Formula & Symmetry & System & Method & Remark & Result \\
\hline
Rh5Cu & P-3m1 & - & PBEsol+DMFT & - & maximum long-time d-shell magnetic moment in the paramagnetic phase 0.136 Bohr magnetons; largest unscreened (instantaneous) d-shell local moment 1.311 Bohr magnetons; quasiparticle mass renormalization 1.212 \\
NbW$_{2}$S$_{4}$Te$_{2}$ & #8 & - & PBEsol+DMFT & - & maximum long-time d-shell magnetic moment in the paramagnetic phase 0.088 Bohr magnetons; largest unscreened (instantaneous) d-shell local moment 1.686 Bohr magnetons; quasiparticle mass renormalization 1.033 \\
Mn$_{2}$P & #140 & - & PBEsol+DMFT & - & maximum long-time d-shell magnetic moment in the paramagnetic phase 0.759 Bohr magnetons; largest unscreened (instantaneous) d-shell local moment 2.082 Bohr magnetons; quasiparticle mass renormalization 1.882 \\
Mn$_{2}$CoAl & #216 & - & PBEsol+DMFT & - & maximum long-time d-shell magnetic moment in the paramagnetic phase 3.168 Bohr magnetons; largest unscreened (instantaneous) d-shell local moment 3.421 Bohr magnetons \\
TiCoCu & P4/nmm & Zn substituting for Cu, 1 in 8 & PBEsol+DMFT & - & maximum long-time d-shell magnetic moment in the paramagnetic phase 0.330 Bohr magnetons; largest unscreened (instantaneous) d-shell local moment 1.624 Bohr magnetons \\
PdO$_{2}$F & #20 & lattice parameters set to NiO$_{2}$F values & PBEsol+DMFT & - & maximum long-time d-shell magnetic moment in the paramagnetic phase 0.535 Bohr magnetons; largest unscreened (instantaneous) d-shell local moment 1.230 Bohr magnetons; quasiparticle mass renormalization 2.532 \\
LiFeSn$_{2}$O$_{6}$ (001) surface & #15 & slab thickness = 5.5 Å & PBEsol+DMFT & not the ground state & maximum long-time d-shell magnetic moment in the paramagnetic phase 4.725 Bohr magnetons; largest unscreened (instantaneous) d-shell local moment 4.750 Bohr magnetons \\
TiAg & Pmma & -1.2% biaxial strain in the (010) plane & PBEsol+DMFT & - & maximum long-time d-shell magnetic moment in the paramagnetic phase 0.704 Bohr magnetons; largest unscreened (instantaneous) d-shell local moment 1.805 Bohr magnetons; quasiparticle mass renormalization 1.700 \\
VRu$_{8}$ & #139 & lattice parameters set to VNi$_{8}$ values & PBEsol+DMFT & - & maximum long-time d-shell magnetic moment in the paramagnetic phase 0.146 Bohr magnetons; largest unscreened (instantaneous) d-shell local moment 1.763 Bohr magnetons; quasiparticle mass renormalization 1.148 \\
Rb$_{2}$NaCoH$_{6}$ & #164 & [0001]–[1$\bar{1}$00] shear strain: +3.6% & PBEsol+DMFT & - & maximum long-time d-shell magnetic moment in the paramagnetic phase 0.023 Bohr magnetons; largest unscreened (instantaneous) d-shell local moment 1.180 Bohr magnetons \\
VW$_{4}$Ge$_{3}$ & #140 & under biaxial strain of -1.5% in the (001) plane & PBEsol+DMFT & - & maximum long-time d-shell magnetic moment in the paramagnetic phase 0.170 Bohr magnetons; largest unscreened (instantaneous) d-shell local moment 1.844 Bohr magnetons; quasiparticle mass renormalization 1.075 \\
CoAu$_{5}$In$_{2}$Bi$_{2}$ & #156 & - & PBEsol+DMFT & - & maximum long-time d-shell magnetic moment in the paramagnetic phase 0.407 Bohr magnetons; largest unscreened (instantaneous) d-shell local moment 1.448 Bohr magnetons; quasiparticle mass renormalization 1.330 \\
Ti$_{2}$VAu & #40 & - & PBEsol+DMFT & - & maximum long-time d-shell magnetic moment in the paramagnetic phase 0.597 Bohr magnetons; largest unscreened (instantaneous) d-shell local moment 2.086 Bohr magnetons; quasiparticle mass renormalization 1.402 \\
Hf$_{2}$NbC$_{2}$N & #107 & lattice parameters set to Hf$_{2}$ZrC$_{2}$N values & PBEsol+DMFT & - & maximum long-time d-shell magnetic moment in the paramagnetic phase 0.055 Bohr magnetons; largest unscreened (instantaneous) d-shell local moment 1.655 Bohr magnetons; quasiparticle mass renormalization 1.040 \\
Co$_{2}$PtNi$_{4}$ (010) surface & #44 & slab thickness = 3.5 Å & PBEsol+DMFT & - & maximum long-time d-shell magnetic moment in the paramagnetic phase 1.806 Bohr magnetons; largest unscreened (instantaneous) d-shell local moment 1.932 Bohr magnetons \\
ilmenite NiTiO3 & R-3 & at 12 GPa & PBEsol+DMFT & - & maximum long-time d-shell magnetic moment in the paramagnetic phase 1.821 Bohr magnetons; largest unscreened (instantaneous) d-shell local moment 1.875 Bohr magnetons \\
MnNi$_{5}$ & #189 & under biaxial strain of -1.5% in the (0001) plane & PBEsol+DMFT & - & maximum long-time d-shell magnetic moment in the paramagnetic phase 3.300 Bohr magnetons; largest unscreened (instantaneous) d-shell local moment 3.515 Bohr magnetons \\
Mn$_{3}$FePt$_{2}$ & #123 & lattice parameters set to Mn$_{3}$FeNi$_{2}$ values & PBEsol+DMFT & - & maximum long-time d-shell magnetic moment in the paramagnetic phase 3.546 Bohr magnetons; largest unscreened (instantaneous) d-shell local moment 3.707 Bohr magnetons \\
TiMoC (11$\bar{2}$0) surface & #160 & slab thickness = 7.5 Å & PBEsol+DMFT & - & maximum long-time d-shell magnetic moment in the paramagnetic phase 0.150 Bohr magnetons; largest unscreened (instantaneous) d-shell local moment 1.757 Bohr magnetons; quasiparticle mass renormalization 1.128 \\
LaCoGeN & #129 & - & PBEsol+DMFT & - & maximum long-time d-shell magnetic moment in the paramagnetic phase 0.174 Bohr magnetons; largest unscreened (instantaneous) d-shell local moment 1.399 Bohr magnetons; quasiparticle mass renormalization 1.288 \\
Nb3Te & Pm-3n & - & PBEsol+DMFT & - & maximum long-time d-shell magnetic moment in the paramagnetic phase 0.059 Bohr magnetons; largest unscreened (instantaneous) d-shell local moment 1.736 Bohr magnetons; quasiparticle mass renormalization 1.100 \\
NiAg$_{2}$CuO$_{4}$ & #10 & - & PBEsol+DMFT & - & maximum long-time d-shell magnetic moment in the paramagnetic phase 1.765 Bohr magnetons; largest unscreened (instantaneous) d-shell local moment 1.828 Bohr magnetons \\
V$_{2}$S$_{3}$ & #167 & at p = 2 GPa & PBEsol+DMFT & - & maximum long-time d-shell magnetic moment in the paramagnetic phase 0.736 Bohr magnetons; largest unscreened (instantaneous) d-shell local moment 1.985 Bohr magnetons; quasiparticle mass renormalization 1.912 \\
Mg$_{2}$ZrFeRh$_{4}$ & #123 & Sn incorporated on the Mg sublattice (Sn$_\text{Mg}$) (site 1 of 2), substituted fraction x = 1/8 & PBEsol+DMFT & - & maximum long-time d-shell magnetic moment in the paramagnetic phase 2.989 Bohr magnetons; largest unscreened (instantaneous) d-shell local moment 3.107 Bohr magnetons \\